Simulation summary

trigonal BiMgInCl6 in P-31c | r2SCAN+SOC | spin-splitting energy ΔE (VB) 0.00 meV | α (VB spin splitting) 0.00 eV Å | spin-orbit-induced spin splitting in the conduction band 0.00 meV | SOC-induced spin-splitting parameter α (conduction band) 0.00 eV Å
Li4(OH)3Cl in P21/m | r2SCAN+SOC | spin-splitting energy ΔE (VB) 0.00 meV | α (VB spin splitting) 0.00 eV Å | spin-orbit-induced spin splitting in the conduction band 0.00 meV | SOC-induced spin-splitting parameter α (conduction band) 0.00 eV Å
orthorhombic AgAl2OCl5 in Pbca | r2SCAN+SOC | spin-splitting energy ΔE (VB) 0.00 meV | α (VB spin splitting) 0.00 eV Å | spin-orbit-induced spin splitting in the conduction band 0.00 meV | SOC-induced spin-splitting parameter α (conduction band) 0.00 eV Å
monoclinic CuHgPaTe3 in P2_1/m | r2SCAN+SOC | spin-splitting energy ΔE (VB) 0.00 meV | α (VB spin splitting) 0.00 eV Å | spin-orbit-induced spin splitting in the conduction band 0.00 meV | SOC-induced spin-splitting parameter α (conduction band) 0.00 eV Å
monoclinic Sr2NbN3 in C2/c | r2SCAN+SOC | spin-splitting energy ΔE (VB) 0.00 meV | α (VB spin splitting) 0.00 eV Å | spin-orbit-induced spin splitting in the conduction band 0.00 meV | SOC-induced spin-splitting parameter α (conduction band) 0.00 eV Å
MgAl2I8 in C2/m | r2SCAN+SOC | spin-splitting energy ΔE (VB) 0.00 meV | α (VB spin splitting) 0.00 eV Å | spin-orbit-induced spin splitting in the conduction band 0.00 meV | SOC-induced spin-splitting parameter α (conduction band) 0.00 eV Å
triclinic PdC6N4H8Cl2 in P-1 | r2SCAN+SOC | spin-splitting energy ΔE (VB) 0.00 meV | α (VB spin splitting) 0.00 eV Å | spin-orbit-induced spin splitting in the conduction band 0.00 meV | SOC-induced spin-splitting parameter α (conduction band) 0.00 eV Å
LiSc2TaO6 in R3 | r2SCAN+SOC | spin-splitting energy ΔE (VB) 16 meV | spin-orbit-induced spin splitting in the conduction band 71 meV